Simulation summary

1. LaPd2Cu3 [Cmmm]: r2SCAN E_hull 0.0 meV per atom, crystal binding energy relative to isolated atoms 4.43 eV atom⁻¹, total DOS at the Fermi energy 0.33 per eV per atom, γ_band 4.62 mJ/(mol K²), ρ 9.08 g/cm³
2. SrFe2Ge2 [C2/m]: r2SCAN E_hull 91 meV per atom, crystal binding energy relative to isolated atoms 4.04 eV atom⁻¹, total DOS at the Fermi energy 0.38 per eV per atom, γ_band 4.50 mJ/(mol K²), ρ 6.13 g/cm³
3. K3MnZr2S6 [C2/m]: r2SCAN E_hull 30 meV per atom, crystal binding energy relative to isolated atoms 4.53 eV atom⁻¹, total DOS at the Fermi energy 0.28 per eV per atom, γ_band 8.0 mJ/(mol K²), ρ 3.31 g/cm³
4. Ba2Sc2Bi2P [I4/mmm]: r2SCAN+rVV10 E_hull 29 meV per atom, crystal binding energy relative to isolated atoms 4.29 eV atom⁻¹, total DOS at the Fermi energy 0.84 per eV per atom, γ_band 13.79 mJ/(mol K²), ρ 6.04 g/cm³, spin-orbit-corrected formation energy per atom -1.202 eV atom⁻¹
5. VMn5Ga2 [I4/mmm]: r2SCAN E_hull 52 meV per atom, crystal binding energy relative to isolated atoms 3.50 eV atom⁻¹, total DOS at the Fermi energy 0.48 per eV per atom, γ_band 9.12 mJ/(mol K²), ρ 6.74 g/cm³
6. CaCu2GeSi [I4mm]: r2SCAN E_hull 1 meV per atom, crystal binding energy relative to isolated atoms 4.11 eV atom⁻¹, total DOS at the Fermi energy 0.29 per eV per atom, γ_band 3.45 mJ/(mol K²), ρ 5.35 g/cm³
7. Sc2TiRh5Si2 [P4/mbm]: r2SCAN E_hull 26 meV per atom, crystal binding energy relative to isolated atoms 5.95 eV atom⁻¹, total DOS at the Fermi energy 0.40 per eV per atom, γ_band 9.5 mJ/(mol K²), ρ 7.77 g/cm³
8. Nb2NiS5 [Cmcm]: r2SCAN+rVV10 E_hull 43 meV per atom, crystal binding energy relative to isolated atoms 5.27 eV atom⁻¹, total DOS at the Fermi energy 0.14 per eV per atom, γ_band 2.64 mJ/(mol K²), ρ 4.27 g/cm³
9. Mg14CoZn [Amm2]: r2SCAN E_hull 76 meV per atom, crystal binding energy relative to isolated atoms 1.82 eV atom⁻¹, total DOS at the Fermi energy 0.33 per eV per atom, γ_band 12.5 mJ/(mol K²), ρ 2.31 g/cm³
10. CaPdTe [P-6m2]: r2SCAN E_hull 105 meV per atom, crystal binding energy relative to isolated atoms 4.00 eV atom⁻¹, total DOS at the Fermi energy 0.20 per eV per atom, γ_band 1.38 mJ/(mol K²), ρ 6.19 g/cm³, spin-orbit-corrected formation energy per atom -1.168 eV atom⁻¹
11. HfTi4Ta [C2/m]: r2SCAN E_hull 99 meV per atom, crystal binding energy relative to isolated atoms 5.42 eV atom⁻¹, total DOS at the Fermi energy 1.28 per eV per atom, γ_band 18.18 mJ/(mol K²), ρ 8.23 g/cm³, spin-orbit-corrected formation energy per atom 0.082 eV atom⁻¹
12. NiInTiSe3 [P21/m]: r2SCAN E_hull 78 meV per atom, crystal binding energy relative to isolated atoms 4.02 eV atom⁻¹, total DOS at the Fermi energy 0.45 per eV per atom, γ_band 6.36 mJ/(mol K²), ρ 5.82 g/cm³
13. FeCoAs [F-43m]: r2SCAN E_hull 87 meV per atom, crystal binding energy relative to isolated atoms 4.23 eV atom⁻¹, total DOS at the Fermi energy 0.24 per eV per atom, γ_band 1.74 mJ/(mol K²), ρ 7.61 g/cm³
14. LiPa5S8 [C2]: r2SCAN E_hull 71 meV per atom, crystal binding energy relative to isolated atoms 5.87 eV atom⁻¹, total DOS at the Fermi energy 0.61 per eV per atom, γ_band 20.2 mJ/(mol K²), ρ 8.28 g/cm³, spin-orbit-corrected formation energy per atom -1.790 eV atom⁻¹
15. La2Pd3Ge2 [C2/m]: r2SCAN E_hull 88 meV per atom, crystal binding energy relative to isolated atoms 4.86 eV atom⁻¹, total DOS at the Fermi energy 0.43 per eV per atom, γ_band 7.07 mJ/(mol K²), ρ 8.51 g/cm³
16. La2Pd15Au2 [R-3m]: r2SCAN E_hull 24 meV per atom, crystal binding energy relative to isolated atoms 4.39 eV atom⁻¹, total DOS at the Fermi energy 1.04 per eV per atom, γ_band 46.4 mJ/(mol K²), ρ 11.42 g/cm³, spin-orbit-corrected formation energy per atom -0.383 eV atom⁻¹